## Ca2Rh4PtB4 (#69)
r2SCAN meta-GGA results
magnetic moment: 0.00 μB/formula unit

## MnRh5Au2 (#139)
HSE06 hybrid DFT results
remark: not the ground state
magnetic moment: 3.91 μB/formula unit

## CsAu2I3 (#63)
r²SCAN+rVV10 results
magnetic moment: 0.00 μB/formula unit

## AgCuF3 (#62)
HSE06 hybrid DFT results
remark: other calculations of this phase find no net moment
magnetic moment: 1.0 μB/formula unit

## LiNpSb2 (#129)
r2SCAN meta-GGA results
magnetic moment: 0.00 μB/formula unit

## W17InAs2 (#107)
r2SCAN meta-GGA results
magnetic moment: 0.00 μB/formula unit

## Cs2NaCoF6 (Fm-3m)
DFT (PBE) results
remark: other calculations of this phase find no net moment
magnetic moment: 4.0 μB/formula unit

## A15 Nb3Pb (#223)
vdW-DF3-opt2 results
magnetic moment: 0.00 μB/formula unit

## ZnHfN2 (#156)
r²SCANh results
magnetic moment: 0.00 μB/formula unit

## FeCo2Ir2ZnGa2 (#42)
r2SCAN meta-GGA results
remark: another spin order may be lower
magnetic moment: 5.42 μB/formula unit

## CaRhCoP2 (#119)
MS-PBEl results
remark: other calculations of this phase find no net moment
magnetic moment: 1.03 μB/formula unit

## Cd2FeNiO5 (Ima2)
r2SCAN meta-GGA results
remark: another spin order may be lower
magnetic moment: 3.83 μB/formula unit

## NaLiCe2S4 (Imma)
r2SCAN meta-GGA results
magnetic moment: 2.0 μB/formula unit

## LaCu4Al8 (#139)
r2SCAN meta-GGA results
magnetic moment: 0.00 μB/formula unit

## Cd15InSe16 (#229)
B3LYP results
magnetic moment: 0.00 μB/formula unit

## SiSe2 (#14)
r2SCAN meta-GGA results
magnetic moment: 0.00 μB/formula unit

## Au5Zn (R32)
r2SCAN meta-GGA results
magnetic moment: 0.00 μB/formula unit

## ReIrB2 (#44)
r2SCAN meta-GGA results
magnetic moment: 0.00 μB/formula unit

## TiNbO4 (#119)
r2SCAN meta-GGA results
magnetic moment: 0.76 μB/formula unit

## Cu3Au-type PtNi3
LDA (VWN) results
magnetic moment: 2.32 μB/formula unit

## wolframite-type NiMoO4 (P2/c)
DFT (PBEsol) results
remark: not the ground state
magnetic moment: 2.00 μB/formula unit

## Fe3S (#82)
GAM results
magnetic moment: 7.2 μB/formula unit

## V3Ni5 (Cmmm)
r2SCAN meta-GGA results
magnetic moment: 0.00 μB/formula unit

## NaIn2AlF6 (Fm-3m)
r2SCAN meta-GGA results
magnetic moment: 0.00 μB/formula unit

## Fe2PdZn (#123)
r2SCAN meta-GGA results
remark: not the ground state
magnetic moment: 0.00 μB/formula unit

## RbCrCl3 (#9)
r²SCAN+U results
magnetic moment: 0.00 μB/formula unit

## Cu2FeSSe2 (#156)
DFT (PBE) results
remark: another spin order may be lower
magnetic moment: 1.77 μB/formula unit

## Cu3VO5 (#11)
r²SCAN+U results
magnetic moment: 0.00 μB/formula unit

## TiRuGe2O8 (#44)
DFT-LDA results
remark: another spin order may be lower
magnetic moment: 1.56 μB/formula unit

## BaW2O6 (#63)
r2SCAN meta-GGA results
magnetic moment: 0.00 μB/formula unit

## Na2PtIn (#194)
r2SCAN meta-GGA results
magnetic moment: 0.00 μB/formula unit

## BaGa2GeTe6 (#1)
r2SCAN meta-GGA results
magnetic moment: 0.00 μB/formula unit